{"compound": "FeVSi2O6", "space_group": "Pna21", "method": "r2SCAN+U", "calculated density [g/cc]": 3.87}
{"compound": "CuAgSb2O4", "space_group": "P1", "method": "r2SCAN meta-GGA", "calculated density [g/cc]": 5.987, "mean NN distance [Å]": 2.017, "lattice parameter along the a axis [Å]": 4.040, "unit-cell edge length b [Å]": 5.292, "c lattice constant [Å]": 7.211, "average distance from the Sb site to its 3 nearest neighbors [Å]": 2.032}
{"compound": "melt-quenched amorphous Al0.3Ti0.24Si0.23Y0.23O1.735", "method": "r2SCAN+rVV10", "remark": "a learned potential made the glass", "mass density (ρ) [g/cc]": 3.671, "E-modulus [GPa]": 109.720, "mean coordination of the cations": 5.103, "mean bond length ⟨d⟩ [Å]": 1.956, "formation energy per atom [eV/atom]": -3.327}
{"compound": "CaYMgNbO6", "space_group": "P21, monoclinic", "method": "r2SCAN meta-GGA", "calculated density [g/cc]": 4.83, "signed distance to the hull of all other phases (positive above) [meV atom⁻¹]": 1, "atomisation energy per atom [eV/atom]": 6.48}
{"compound": "melt-quenched amorphous Ge8Sb27Se57Te8", "method": "r2SCAN+rVV10", "remark": "a learned potential made the glass", "mass density (ρ) [g/cc]": 4.99}
{"compound": "V4WB2P2", "space_group": "Cmce, orthorhombic", "method": "DFT (PBEsol)", "calculated density [g/cc]": 7.63, "signed distance to the hull of all other phases (positive above) [meV atom⁻¹]": 130, "N(EF) [per eV per atom]": 0.72}
{"compound": "Nb6Sn5", "space_group": "Immm, orthorhombic", "method": "r2SCAN meta-GGA", "calculated density [g/cc]": 8.64, "experiment": "density 8.6 g/cm³"}
{"compound": "RhPdAl2", "space_group": "Pmma, orthorhombic", "method": "r2SCAN meta-GGA", "calculated density [g/cc]": 7.97, "signed distance to the hull of all other phases (positive above) [meV atom⁻¹]": 41, "atomisation energy per atom [eV/atom]": 5.19, "N(EF) [per eV per atom]": 0.32}